{"formula": "V3CoNi4", "sg": "I4/mmm", "xc": "DFT-r2SCAN", "ΔHf [eV per atom]": -0.16}
{"formula": "CoPd2Te2", "sg": "Ibam", "xc": "DFT-r2SCAN", "EFG Vzz (Co) [×10²¹ V/m²]": 2.65, "electric field gradient asymmetry η at the cobalt nucleus": 0.14, "absolute value of eQV_zz/h at the cobalt nucleus [MHz]": 26.9, "highest-frequency Co NQR line [MHz]": 5.76, "EFG Vzz (Pd) [×10²¹ V/m²]": -3.38, "electric field gradient asymmetry η at the palladium nucleus": 0.93}
{"formula": "Ca2PdZn5", "sg": "Cmcm", "xc": "DFT-r2SCAN", "mean Bader charge on calcium atoms [e]": 1.40, "mean Bader charge on palladium atoms [e]": -1.22, "mean Bader charge on zinc atoms [e]": -0.31}
{"formula": "neodymium aluminum borate", "sg": "R32", "xc": "DFT-r2SCAN", "compression modulus [GPa]": 201}
{"formula": "YIr2Ge2", "sg": "P4/nmm", "xc": "DFT-r2SCAN", "color coordinate L*": 76, "CIELAB red-green coordinate a*": 0.00, "CIE b*": 6, "CIELAB chroma C*": 6}
{"formula": "Nb2PdSe6", "sg": "C2/m", "xc": "r2SCAN+DMFT at 600 K with a fixed double counting", "magnetic-ion PDOS normalized to the total DOS at the poorer DMFT gap edge (0 when the gap is absent or determined by a wide band) [%]": 0.00}
{"formula": "amorphous silicon aluminum oxide (Al/(Si+Al) = 0.42)", "xc": "r2SCAN+rVV10", "remark": "a learned potential made the glass; this method failed its lab check; its conductivities tend to be low", "Allen–Feldman thermal conductivity κAF at T = 100 K [W m-1 K-1]": 0.443, "Allen–Feldman thermal conductivity κAF at T = 150 K [W m-1 K-1]": 0.632, "Allen–Feldman thermal conductivity κAF at T = 200 K [W m-1 K-1]": 0.767, "Allen–Feldman thermal conductivity κAF at T = 250 K [W m-1 K-1]": 0.866, "Allen–Feldman thermal conductivity κAF at T = 400 K [W m-1 K-1]": 1.04, "Allen–Feldman thermal conductivity κAF at T = 500 K [W m-1 K-1]": 1.10}
{"formula": "LaPdSbO6", "sg": "P312", "case": "Pd on La's site", "xc": "DFT-HSE06", "remark": "further charges may be stable", "(1−/2−) CTL above the VBM [eV]": 3.15, "(1−/2−) CTL below the CBM [eV]": 0.40}
{"formula": "C4H16B5NO11", "sg": "P1", "xc": "r2SCAN+rVV10", "hole eff. mass (2° from c) [m0]": 5.4}
{"formula": "cubic AlSb(111)B/rhombohedral Bi4Te3(10-14)", "xc": "r2SCAN+rVV10", "work per unit area to separate the interface into two free surfaces [J/m²]": 0.777, "shortest nearest-neighbor distance across the interface [Å]": 2.61, "interface dipole Δ [eV]": 0.280}
{"formula": "Tm2Ni3B6", "sg": "Cmmm", "xc": "DFT-r2SCAN", "ΔHf [eV per atom]": -0.66}
{"formula": "Ba3CuSb2O9", "sg": "C2/m", "xc": "r2SCAN shifted to the HSE06 gap", "long-wavelength refractive index": 2.11, "high-frequency relative permittivity": 4.46, "optical constant n at 589 nm": 2.25, "static electronic birefringence": 0.049, "refractive-index anisotropy at 589 nm": 0.100, "lowest photon energy with direct absorption coefficient α_dir ≥ 1 μm⁻¹ [eV]": 2.04}
{"formula": "Sr2ScSbO6", "sg": "P2_1/c", "case": "point defect Sr_{Sc}", "xc": "r2SCAN with HSE06 band edges", "remark": "further charges may be stable", "no. of unpaired e⁻ (charge 0)": 1, "no. of unpaired e⁻ (charge -1)": 0.00}
{"formula": "KLiNpBr5", "sg": "C2/c", "xc": "r2SCAN+rVV10", "absolute value of the spin moment μS at the Np site (SOC included) [μ_B]": 3.63, "net spin moment with SOC [μB per formula unit]": 3.88}
{"formula": "Pd5P2", "sg": "C2/c", "xc": "DFT-r2SCAN", "Im ε_inter at ħω = 3 eV": 9.7, "Im ε_inter at ħω = 5 eV": 7.3}
{"formula": "Sc6P3Se2S", "sg": "C2/m", "case": "point defect V_{Sc}⁰, site 4i at 0.16 0 0.1, Sc-rich", "xc": "DFT-r2SCAN", "unrelaxed defect formation energy [eV]": 2.83, "ΔM_tot [μ_B]": 0.0}
{"formula": "In3AlAs4", "sg": "Fmm2", "xc": "DFT-r2SCAN", "average volume per atom [Å³ per atom]": 26.9}
{"formula": "Nb4AlC2S", "sg": "P-6m2", "xc": "DFT-r2SCAN", "S 3p PDOS per atom integrated over occupied states": 4.5, "occupied S 3p band centre relative to EF [eV]": -5.89}
{"formula": "Ag3In3Te5Se", "sg": "Cm", "xc": "DFT-PBEsol", "compression modulus [GPa]": 63}
{"formula": "HfZr2N", "sg": "Immm", "xc": "PET-MAD-S 1.6 (machine-learned potential)", "lowest optical phonon frequency at Γ (imaginary shown as negative) [1/cm]": 128.6}
{"formula": "MnPd4Au7", "sg": "P-1", "xc": "DFT-HSE06", "calculated bandgap energy [eV]": 0.00}
{"formula": "Ge2Te3", "sg": "P-31m", "case": "(10-12) surface", "xc": "r2SCAN+D4", "E_surf [J/m²]": 0.24}
{"formula": "ZrNH", "sg": "Pnma", "xc": "DFT-r2SCAN", "compression modulus [GPa]": 224}
{"formula": "a-IGTO (In:Sn:Ga = 39:38:23)", "xc": "r2SCAN+rVV10", "remark": "a learned potential made the glass", "minimum thermal conductivity κ_min at 300 K from the Cahill model [W m-1 K-1]": 0.94, "Cahill–Pohl κ_min(T → ∞) [W m-1 K-1]": 1.1, "longitudinal sound velocity vl [km/s]": 5.13, "transverse sound velocity [km/s]": 2.59}
{"formula": "hexagonal La2O3", "sg": "P-3m1", "case": "Al on La's site next to interstitial O", "xc": "DFT-r2SCAN", "remark": "the host may rearrange around Al_La–O_i(+2)", "(2+/1+) CTL above the VBM [eV]": 0.12}
{"formula": "NaMo3O8", "sg": "C2/m", "xc": "r2SCAN+U", "magnetic moment [Bohr magnetons per atom]": 0.00}
{"formula": "TaGa2Al", "sg": "I-4m2", "xc": "DFT-r2SCAN", "unscreened free-carrier plasma energy ħω_p [eV]": 2.19, "minimum unscreened ħω_p over polarizations [eV]": 1.94, "solar absorptance αs (opaque) [%]": 49, "VLT (10 nm film) [%]": 16, "mean interband ε″ (800–2500 nm)": 11}
{"formula": "HgP", "sg": "R-3m", "xc": "DFT-r2SCAN", "r²SCAN bandgap excluding SOC [eV]": 0.30}
{"formula": "CaScHf2N4", "sg": "Imma", "case": "(110) surface plane, 9.1 Å film", "xc": "DFT-PBEsol", "electron work function [eV]": 2.32}
{"formula": "monoclinic TaSb2(20-1)/orthorhombic FeP2(010)", "xc": "r2SCAN+rVV10", "remark": "this method failed a lab check: work of separation", "work per unit area to separate the interface into two free surfaces [J/m²]": 1.49}
{"formula": "NiHg4", "sg": "Im-3m", "xc": "DFT-r2SCAN", "unscreened free-carrier plasma energy ħω_p [eV]": 3.72, "energy of the lowest plasmon mode [eV]": 8.93, "plasmonic FOM (−Re ε/Im ε) at 633 nm": 0.36, "solar absorptance αs (opaque) [%]": 36, "VLT (10 nm film) [%]": 25, "mean interband ε″ (800–2500 nm)": 48}
{"formula": "VCrCoIr", "sg": "Pmmm", "xc": "DFT-r2SCAN", "mean Bader atomic volume of vanadium [Å³]": 9.4, "mean Bader atomic volume of chromium [Å³]": 10.2, "mean Bader atomic volume of cobalt [Å³]": 12.5, "mean Bader atomic volume of iridium [Å³]": 19.5}